DFT results

orthorhombic CaTiO3 (Pnma), interstitial Ca by HSE06 (remark: By its imaginary polar vibration the perfect crystal would distort at 0 K, and these numbers are for the undistorted form) => transition level above valence band (+2/+1) 3.92 eV, transition level below conduction band (+2/+1) 0.00 eV, transition level above valence band (+1/0) 3.92 eV, transition level below conduction band (+1/0) 0.00 eV
crystalline Ti3ZrC4 on amorphous HfO2 with 7 O/nm² between them by r2SCAN (remark: a learned potential made the glass; this method failed its lab check) => effective work function 3.777 eV
Ta6Mo5Pt (No. 71) by r2SCAN => reflectance (450 nm) 54 %, reflectance (550 nm) 60 %, reflectance (633 nm) 62 %, reflectance (650 nm) 62 %
Sr2Ca2Bi2Se (I4/mmm) by r2SCAN+rVV10 (remark: has imaginary modes) => most imaginary phonon frequency -60 cm-1, highest phonon frequency 358 cm-1, highest longitudinal phonon frequency at gamma 358 cm-1
NbO(AsO4) (No. 85) by r2SCAN+rVV10 => formation energy -2.2 eV/atom
Pd8In2As (No. 123) by r2SCAN => states at the Fermi level 0.25 per eV per atom
MgPb2SnTe4 (No. 12) by LDA => computed band gap 0.2 eV
NaCu7Ga8O16 (No. 1), (-1 1 1) slab by r2SCAN (remark: may be polar) => surface energy 0.9 J/m2
Mg2Ir2Al (No. 127) by r2SCAN => resistivity times mean free path along worst axis 57.6 ×10⁻¹⁶ Ω m²
HgZn7(O2)8 (No. 148) by r2SCANh => magnetic moment 0.0 μB/atom
Y4LaAl5 (No. 123) by PET-OMat-S (machine-learned potential) => lowest optical phonon at the zone centre (negative if imaginary) 62.52 cm⁻¹
B19 TiPd (Pmma) by BEEF-vdW => density of states within about 0.2 eV of the Fermi level 1.319 states/eV per atom, mean Fermi velocity 2.744 10⁵ m/s
MgCdTe2 (No. 59), (2,2) superlattice by MACE-MPA-0 (machine-learned potential) => volume 28 Å³/atom
SrWN3 (No. 1) by r2SCAN => density 7.25 g/cm³, energy above competing phases 51 meV/atom, cohesive energy 5.65 eV/atom
P63/mmc MoTe2(0001) on Pnma SnSe(100) by r2SCAN+rVV10 with HSE06 band edges => valence offset (film less substrate) -0.391 eV, conduction offset (film less substrate) -0.165 eV
monoclinic HfO2, nitrogen interstitial by HSE06 (remark: N_i(-3) can rearrange into a lower defect; the host may rearrange around N_i(-3); N_i can rearrange into a lower defect; shallow levels aren't counted) => lowest stable charge -3 e